Simulation summary

Task: estimate the r²SCAN+rVV10 result for Bi2WO6 (Fmm2).
Answer: unit cell volume (Z = 4) 490.0 Å³ and volume per atom 13.61 Å³